compound & symmetry & theory & remark & result \\
\hline
HSbTe$_3$ & #148 & vdW-DF-cx & - & volume of the conventional unit cell (hexagonal axes, 30 atoms) 783.5 Å³ \\
Si$_{20}$H$_{46}$N$_2$O$_2$Zn$_2$ & #2 & SevenNet-l3i5+D3(BJ) (machine-learned potential) & doubtful: it relaxed to a cell whose proportions differ from the given one's by over 8% & volume of the conventional unit cell 912.7 Å³; number of formula units Z 1; volume per atom 12.68 Å³ \\
ordered Rb0.5K1.5ZnPb & Pm & r²SCAN & - & volume of the conventional unit cell (8 atoms) 299.8 Å³ \\
CaInCl$_6$ (calcium indium chloride) & #225 & SCAN+rVV10 & - & volume of the conventional unit cell 1116 Å³; number of atoms in the cell 32 \\
BGO (BGO) & - & r²SCAN & - & volume of the conventional unit cell (76 atoms) 1172 Å³ \\
NbPdGa & P-6m2 & HSE06 & - & volume of the conventional unit cell 47.02 Å³; number of formula units Z 1 \\
CSn$_4$ & #141 & HSEsol & - & volume of the conventional unit cell (20 atoms) 513.9 Å³ \\
intermetallic Fe$_3$Co$_3$Pt$_2$ & #69 & SevenNet-l3i5 (machine-learned potential) & - & volume of the conventional unit cell 397.4 Å³; number of formula units Z 4 \\
LaVN$_3$ (lanthanum vanadium nitride) & #1 & r²SCAN & - & volume of the conventional unit cell (Z = 2) 128.8 Å³ \\
Ca2TiO4 & Pbam & AM05 & - & volume of the conventional unit cell 168.4 Å³; number of formula units Z 2; volume per atom 12.03 Å³ \\
intermetallic LiSrMgAu$_2$ & #119 & r²SCAN & - & volume of the conventional unit cell (10 atoms) 226.6 Å³ \\
Pt$_2$PdSe$_6$ (platinum palladium selenide) & #162 & r2SCAN+D3(BJ) & - & volume of the conventional unit cell (9 atoms) 183.0 Å³ \\
In$_2$O$_3$ (indium sesquioxide) & #11 & PBEsol & - & volume of the conventional unit cell (Z = 4) 243.0 Å³ \\
AlB2-type zirconium boride & - & PET-MAD-S 1.6 (machine-learned potential) & - & volume of the conventional unit cell 30.79 Å³; number of atoms in the cell 3 \\
intermetallic Mn$_2$IrNi$_3$Ga$_2$ & #115 & r²SCAN & - & volume of the conventional unit cell (Z = 1) 100.6 Å³ \\
Bi$_3$Nb$_8$N$_6$ (bismuth niobium nitride) & #147 & r²SCAN & - & volume of the conventional unit cell 535.8 Å³; number of atoms in the cell 34; volume per atom 15.76 Å³ \\
Ca$_4$Zr$_3$PbO$_{12}$ (calcium zirconium lead oxide) & #229 & HSE06 & - & volume of the conventional unit cell (Z = 2) 559.8 Å³ \\
SrIr4PbGe2Si2 & P4/mmm & r²SCAN & - & volume of the conventional unit cell 182.6 Å³; number of atoms in the cell 10 \\
ZrAgB (zirconium silver boride) & #164 & r²SCAN & - & volume of the conventional unit cell 90.84 Å³; number of atoms in the cell 6; volume per atom 15.14 Å³ \\
KNbMnH$_6$ (potassium niobium manganese hydride) & #15 & r²SCAN & - & volume of the conventional unit cell 434.5 Å³; number of formula units Z 4 \\
Mg$_2$HgZnTe$_4$ (magnesium mercury zinc telluride) & #6 & HSE06 & - & volume of the conventional unit cell 262.9 Å³; number of formula units Z 1 \\
MgZrBi2 & P4/mmm & r2SCAN+rVV10 & - & volume of the conventional unit cell 99.20 Å³; number of atoms in the cell 4; volume per atom 24.80 Å³ \\
Sr$_3$Gd$_4$O$_9$ (strontium gadolinium oxide) & #146 & r²SCAN & - & volume of the conventional unit cell (hexagonal axes, 48 atoms) 803.0 Å³; volume per atom 16.73 Å³ \\
spinel zinc cobaltite & - & HSE06 & - & volume of the conventional unit cell (Z = 8) 521.9 Å³; volume per atom 9.320 Å³ \\